Simulation summary

Compound, Theory, Defect level (VBM = 0) [eV], Nonradiative electron capture barrier [eV], log₁₀ of the SRH-limited carrier lifetime [s], η_IQE(J = 1000 A/cm²) [%]
calcium in Ga21In15N36 of thickness 10 nm, VASP (HSE06 on PBE+U geometries), 0.4753, 0.458, -4.24, 48.1